Calculated properties

Compound	Space group	System	Theory	Remark	Result
AlTa$_3$Zr$_2$	Cmmm	-	HSE06	-	electronic density of states near the Fermi level (within about 0.4 eV) 0.917 states/eV per atom; maximum zone-centre vibrational frequency of the computational cell 300.4 1/cm
TiTaNbHfC$_4$	P-1	-1.6% (100) biaxial strain	r2SCAN	-	electronic density of states near the Fermi level (within about 0.4 eV) 0.270 states/eV per atom; strain energy per atom 11.48 meV/atom; mean in-plane stress σ$_∥$ (positive = tensile) -10.51 GPa
WSc$_6$Si$_7$	C2	middle pair	r2SCAN	doubtful: the average over energy may be far from the value at the Fermi level itself, and can even change the other way	electronic density of states near the Fermi level (within about 0.4 eV) 0.481 states/eV per atom
RhPt2Al4	C2/m	-	SG4	-	electronic density of states near the Fermi level (within about 0.4 eV) 0.178 states/eV per atom
Nb3Au	P4/mmm	Cd substituting for Au, 1 in 8	r2SCAN	-	electronic density of states near the Fermi level (within about 0.4 eV) 0.855 states/eV per atom
CsCl-type AlIr	-	aluminum-site palladium, sublattice concentration 1/16	SG4	-	electronic density of states near the Fermi level (within about 0.4 eV) 0.234 states/eV per atom
BiSbAs$_2$	R3m	-	SCAN+rVV10	-	electronic density of states near the Fermi level (within about 0.4 eV) 0.180 states/eV per atom
Pt$_2$Co$_5$Mn	I4/mmm	-	optB86b-vdW	-	electronic density of states near the Fermi level (within about 0.4 eV) 1.310 states/eV per atom; spin polarization ratio near the Fermi energy -28.77 %; highest spin moment of any atom 2.880 μ_B
Mo2TiSe3Te3	Cm	-	LDA	-	electronic density of states near the Fermi level (within about 0.4 eV) 0.403 states/eV per atom
Ni$_3$Co$_5$	I-4m2	-	PBEsol	-	electronic density of states near the Fermi level (within about 0.4 eV) 1.084 states/eV per atom; spin polarization ratio near the Fermi energy -65.28 %; highest spin moment of any atom 1.719 μ_B
Cu$_4$Au$_2$Pt	I4/mmm	-	r2SCAN	-	electronic density of states near the Fermi level (within about 0.4 eV) 0.312 states/eV per atom
FeSi$_5$	I4/mcm	cell parameters taken from FeGa$_5$	LDA	-	electronic density of states near the Fermi level (within about 0.4 eV) 0.487 states/eV per atom; spin polarization ratio near the Fermi energy 14.47 %; highest spin moment of any atom 1.704 μ_B
Ti$_2$ZrHfAs$_2$	I4mm	neutral hafnium vacancy, 30 atoms per supercell	r2SCAN	-	electronic density of states near the Fermi level (within about 0.4 eV) 0.644 states/eV per atom
Ir3NiSi2	P-4m2	-	HSE06	-	electronic density of states near the Fermi level (within about 0.4 eV) 0.374 states/eV per atom
Hf$_2$Ge	I4/mcm	hafnium-site indium, sublattice concentration 1/16	LDA	-	electronic density of states near the Fermi level (within about 0.4 eV) 0.523 states/eV per atom
AlCo$_2$U$_2$	P4/mbm	cobalt-site iron, sublattice concentration 1/12	GAM	-	electronic density of states near the Fermi level (within about 0.4 eV) 2.446 states/eV per atom